First-principles data

| crystal | symmetry | method | remark | total magnetic moment per formula unit [μB] |
|---|---|---|---|---|
| tetragonal Nb5Fe2Al13 | I4/m | DFT-PBEsol | - | 0.00 |
| triclinic ZrTeI | P-1 | DFT-r2SCAN | - | 0.00 |
| Ba3AgGaGeO8 | Cm | r²SCAN+U | - | 0.00 |
| orthorhombic InSbS3 | Cmc2_1 | HSE06+D3 | - | 0.00 |
| rhombohedral KAcS2 | R-3m | r²SCAN+rVV10 | - | 0.00 |
| Mg2SnO4 | P4122 | DFT-HSE06 | - | 0.00 |
| β-PbO2 | P42/mnm | r²SCAN+rVV10 | - | 0.00 |
| monoclinic Cu2HfTe3 | C2/m | r²SCAN+rVV10 | - | 0.00 |
| rhombohedral MgFeSi(PO4)3 | R3c | r²SCAN+U | - | 0.00 |
| Li4SnS4 | I41/amd | DFT-r2SCAN | - | 0.00 |
| Li3FeSe2I2 | Pmc21 | r²SCAN+rVV10 | - | 0.00 |
| C14 ScMn2 | P63/mmc | revTPSS | in its own antiferromagnetic order | 0.00 |
| cubic Zr2TiPb | Fm-3m | DFT-PBE | - | 1.9 |
| Co4Pd | Immm | DFT-PBEsol | another spin order may be lower | 7.08 |
| triclinic C30H32N6NiO4P2S4 | P-1 | r²SCAN+rVV10 | - | 2.00 |
| cubic TaMn | Pm-3m | DFT-r2SCAN | - | 0.00 |